At the r2SCAN+rVV10 with HSE06 band edges level, Pm-3m HfRu(110) on R-3m RbLaS2(10-14) (remark: this method failed a lab check: a barrier's change between two metals on one substrate) shows an n-type barrier height of 0.48 eV and a p-type barrier height of 2.95 eV.
According to r2SCAN+rVV10 with HSE06 band edges, P-6m2 TaN(10-10) on I4/mmm Ca4Bi2O(001) (remark: this method failed a lab check: a barrier's change between two metals on one substrate) has an n-type barrier height of 1.58 eV and a p-type barrier height of -0.655 eV.
According to r2SCAN+rVV10 with HSE06 band edges, the MoN(10-11) [P6_3mc]/BaCu2S2(100) [Pnma] interface (remark: this method failed a lab check: a barrier's change between two metals on one substrate) has an n-type barrier height of 0.90 eV and a p-type barrier height of 1.13 eV.
According to r2SCAN+rVV10 with HSE06 band edges, the Pt2Si(100) [I4/mmm]/Cu2S(101) [P4_32_12] interface (remark: this method failed a lab check: a barrier's change between two metals on one substrate) has an n-type barrier height of 0.71 eV and a p-type barrier height of 0.60 eV.
At the r2SCAN+rVV10 with HSE06 band edges level, P63/mmc La(0001) on R-3 ZnSnF6(01-12) (remark: this method failed a lab check: a barrier's change between two metals on one substrate) shows an n-type barrier height of 0.16 eV and a p-type barrier height of 6.16 eV.
At the r2SCAN meta-GGA level, N substituting for Ge or Si at the CoSi2(001)/Si0.5Ge0.5(001) interface (1.62×10¹⁴ per cm²) (remark: another sort of site lies lower; an idealized interface; this method failed its lab check) shows a barrier height for electrons (ΦB,n) of 0.42 eV and a barrier height for hole injection from the contact of 0.18 eV.
At the r2SCAN+rVV10 with HSE06 band edges level, the SrPd5(10-10) [P6/mmm]/SiC(110) [F-43m] interface (remark: this method failed a lab check: a barrier's change between two metals on one substrate) shows an n-type barrier height of 0.736 eV and a p-type barrier height of 1.49 eV.
At the r2SCAN+rVV10 with HSE06 band edges level, the TiAl(101)–polar orthorhombic hafnia-structured ZrO2(210) interface shows an n-type barrier height of 1.29 eV.
At the r2SCAN+rVV10 with HSE06 band edges level, the NiSi2(110) [Fm-3m]/Ca2Nb2O7(110) [Fd-3m] interface (remark: this method failed a lab check: a barrier's change between two metals on one substrate) shows an n-type barrier height of 0.74 eV and a p-type barrier height of 2.18 eV.
According to r2SCAN+rVV10 with HSE06 band edges, the NbAu2(10-11) [P6/mmm]/HfS3(001) [P2_1/m] interface (remark: this method failed a lab check: a barrier's change between two metals on one substrate) has an n-type barrier height of 0.35 eV and a p-type barrier height of 1.59 eV.
At the r2SCAN+rVV10 with HSE06 band edges level, the VN(100) [Fm-3m]/CuGaO2(01-12) [R-3m] interface (remark: this method failed a lab check: a barrier's change between two metals on one substrate) shows an n-type barrier height of 0.863 eV and a p-type barrier height of 1.58 eV.
At the r2SCAN+rVV10 with HSE06 band edges level, P6/mmm YCu5(10-10) on Pmc21 AlGaN2(010) [wurtzite (10-10)] (remark: this method failed a lab check: a barrier's change between two metals on one substrate) shows an n-type barrier height of 1.69 eV and a p-type barrier height of 2.70 eV.